Computed values

According to r²SCAN, NaCuMn<sub>3</sub>Se<sub>4</sub> (space group Cm) has a cell volume V of 864.4 Å³ and a number of atoms in the cell of 36.

At the PBEsol level, Pb<sub>3</sub>Mg<sub>2</sub>S<sub>5</sub> (space group R-3m) shows a cell volume V (hexagonal axes) of 671.1 Å³ and a number of atoms in the cell of 30.